Simulation summary

r2SCAN gives La4In2S (lanthanum indium sulfide) (C2/m, monoclinic) an energy above hull of 55 meV/atom, a cohesive energy of 4.40 eV/atom, a states at Fermi level of 0.80 per eV per atom, an unenhanced Sommerfeld coefficient of 13.23 mJ/(mol K²) and a density of 5.99 g/cm³.
r2SCAN gives LiRuIrSi (lithium ruthenium iridium silicide) (F-43m, cubic) an energy above hull of 30 meV/atom, a cohesive energy of 5.47 eV/atom, a states at Fermi level of 0.70 per eV per atom, an unenhanced Sommerfeld coefficient of 6.60 mJ/(mol K²), a density of 11.39 g/cm³ and a formation energy with spin-orbit coupling of -0.546 eV/atom.
r²SCAN+rVV10 predicts that Y8P3Te3Se (R-3m) has an energy above hull of 53 meV/atom, a cohesive energy of 5.40 eV/atom, a states at Fermi level of 0.38 per eV per atom, an unenhanced Sommerfeld coefficient of 13.5 mJ/(mol K²), a density of 5.27 g/cm³ and a formation energy with spin-orbit coupling of -1.691 eV/atom.
r2SCAN gives intermetallic V5Ga4 (I4/mmm, tetragonal) an energy above hull of 105 meV/atom, a cohesive energy of 4.05 eV/atom, a states at Fermi level of 0.46 per eV per atom, an unenhanced Sommerfeld coefficient of 9.81 mJ/(mol K²) and a density of 7.02 g/cm³.
r2SCAN predicts that intermetallic YCuZn (Pnma, orthorhombic) has an energy above hull of 1 meV/atom, a cohesive energy of 3.51 eV/atom, a states at Fermi level of 0.63 per eV per atom, an unenhanced Sommerfeld coefficient of 4.47 mJ/(mol K²) and a density of 6.50 g/cm³.
r2SCAN gives Mg2CrRh5B2 (magnesium chromium rhodium boride) (P4/mbm, tetragonal) an energy above hull of 0.0 meV/atom, a cohesive energy of 5.16 eV/atom, a states at Fermi level of 0.27 per eV per atom, an unenhanced Sommerfeld coefficient of 6.3 mJ/(mol K²) and a density of 8.26 g/cm³.
PBEsol+DMFT gives intermetallic CoPd (P21/m, monoclinic) an electronic heat capacity coefficient γ of 79.56 mJ/(mol K²).
r²SCAN+rVV10 predicts that Ag6RhCl12 (silver rhodium chloride) (R-3, rhombohedral) has an energy above hull of 15 meV/atom, a cohesive energy of 2.82 eV/atom, a states at Fermi level of 0.45 per eV per atom, an unenhanced Sommerfeld coefficient of 20.3 mJ/(mol K²) and a density of 4.61 g/cm³.
r²SCAN+rVV10 gives intermetallic LaZnBi2 (I4/mmm, tetragonal) an energy above hull of 86 meV/atom, a cohesive energy of 3.35 eV/atom, a states at Fermi level of 0.40 per eV per atom, an unenhanced Sommerfeld coefficient of 3.80 mJ/(mol K²), a density of 9.31 g/cm³ and a formation energy with spin-orbit coupling of -0.581 eV/atom.
PBEsol+DMFT predicts that hcp Fe (P63/mmc) (-0.75% biaxial strain in the (11-20) plane) has an electronic heat capacity coefficient γ of 4.175 mJ/(mol K²). Measurements on unstrained Fe (α, Im-3m) find a Sommerfeld coefficient of 5.02 mJ/(mol K²) (low temperature).
PBEsol+DMFT predicts that intermetallic InLaPd2 (R-3m, rhombohedral) has an electronic heat capacity coefficient γ of 5.176 mJ/(mol K²).
r2SCAN predicts that Ti4ZnSbN2 (P-6m2, hexagonal) has an energy above hull of 135 meV/atom, a cohesive energy of 5.14 eV/atom, a states at Fermi level of 0.67 per eV per atom, an unenhanced Sommerfeld coefficient of 12.72 mJ/(mol K²), a density of 6.13 g/cm³ and a formation energy with spin-orbit coupling of -1.097 eV/atom.